Calculated properties

Co3Ni2 in C2/m, #12 / PET-OMat-S (machine-learned potential) / lowest zone-center optical phonon frequency (negative if imaginary) 191.9 cm⁻¹
Cu3Ge in Pm-3m, #221 / LDA / second-order elastic constant C44 62.20 GPa / isotropic Poisson ratio (VRH) 0.355 / longitudinal sound velocity vl (polycrystalline) 5.034 km/s / vt (polycrystal) 2.389 km/s / Debye characteristic temperature from elastic data 350.2 K
ZrCo6P4 in P-6m2, #187, under biaxial strain of -1.2% in the (10-10) plane / LDA / theoretical energy band gap 0.00 eV
Mg2RuGe2 in C2/m / r2SCAN / optical dielectric constant (real part, 633 nm) 2.1 / ε2 at 633 nm 16
Ba2TmPaS6 in P21/c / r²SCAN+rVV10 (remark: 4f levels left out) / energy above the convex hull 0.0 meV atom⁻¹ / theoretical density 5.31 g/cm³
CsLiCrO4 in P21/c / r2SCAN / energy above the convex hull 0.0 meV atom⁻¹ / cohesive energy Ec 4.61 eV/atom / theoretical density 3.47 g/cm³
Nb2PdSe4 in C2/m, #12, using the Nb2PdTe4 cell parameters / HSE06 / theoretical energy band gap 0.00 eV
Cs3DyEr2Se6 in C2/m, #12 / r²SCAN+rVV10 / dNN(Er–Se) 2.86 Å / dNN(Dy–Se) 2.87 Å / dNN(Cs–Se) 3.55 Å
FeTi6N4 in Cmcm, #63 / r2SCAN / electronic density of states at the Fermi level N(EF) 0.44 per eV per atom
CuIn5Te8 (110) surface in I-4m2, #119 / r²SCAN+rVV10 / E_surf 0.56 J m-2
CsAgTiF6 in P312, #149 / r²SCAN + spin-orbit coupling / SOC-induced valence-band spin splitting 3 meV / spin-orbit-induced spin splitting in the conduction band 0.00 meV
Cs5RbAu6 in Immm, #71 / r2SCAN / theoretical minimum direct band gap with spin-orbit coupling 1.46 eV